crystal, space group, case, theory, remark, formation energy at the VBM for charge state +4 [eV], formation energy at the VBM for charge state +2 [eV], formation energy at the VBM for charge state 0 [eV], formation energy at the VBM for charge state -2 [eV]
rhombohedral bismuth zinc oxide (BiZnO3), R3, "Zn vacancy (V_Zn), site 3a at 0 0 0.77, in equilibrium with the phases into which the crystal would decompose", r²SCAN with HSE06 band edges, further charges may be stable, -2.71, -1.09, 0.89, 2.05